| formula | space group | theory | result |
|---|---|---|---|
| Pb5SeTe4 | R-3m | DFT-PBEsol | unit cell volume (hexagonal axes) 970.8 Å³; number of formula units Z 3; volume per atom 32.36 Å³ |
| GaB4N3P2 | Imm2 | DFT-PBEsol | unit cell volume 185.0 Å³; number of formula units Z 2 |
| molybdenum zirconium silicide Mo2ZrSi2 | I4/mmm | DFT-PBEsol | unit cell volume 161.5 Å³; number of formula units Z 2 |
| RbTb(SeO4)2 | P-3 | DFT-r2SCAN | unit cell volume (Z = 1) 215.3 Å³ |
| Li-Mg-Ga compound LiMg3Ga3 | C2/m | DFT-r2SCAN | unit cell volume 530.0 Å³; number of atoms in the cell 28 |
| CaCu5-type SrPt5 | - | SCAN | unit cell volume (6 atoms) 108.2 Å³ |
| LiScO2 (lithium scandium oxide) | I41/amd | DFT-r2SCAN | unit cell volume 162.1 Å³; number of formula units Z 4 |
| In2Ga2As3Bi | P3m1 | vdW-DF-cx | unit cell volume 228.4 Å³; number of formula units Z 1 |